Simulation summary

With DFT (r2SCAN), we obtain for Cu₆CmO₈Cl in Fm3̄m an E_form (SOC) of -1.219 eV atom⁻¹ and a N(EF) with SOC of 0.13 per eV per atom.